Calculated properties

| Crystal | Symmetry | Case | Theory | AMSET-predicted Seebeck coefficient α at room temperature for 10¹⁹ cm⁻³ electron doping [μV/K] | Maximum n-type power factor at room temperature (AMSET) [μW/(cm K²)] | (S²σ)_max along the best-performing axis (n-type, T = 300 K, AMSET) [μW/(cm K²)] | Ratio of the maximum n-type power factor along the best axis to the worst-axis power factor at the same carrier concentration (AMSET, 300 K) | Peak dimensionless figure of merit for electron carriers at room temperature with an assumed phonon thermal conductivity κ$_{ph}$ |
|---|---|---|---|---|---|---|---|---|
| O3-NaScO$_2$ | R-3m, No. 166 | temperature: 300, bands: hse06, carriers: electrons, doping: 19 | AMSET (r2SCAN's bands fitted to HSE06's, without spin-orbit coupling) | -366 | 21.9 | 25.4 | 1.7 | 0.47 |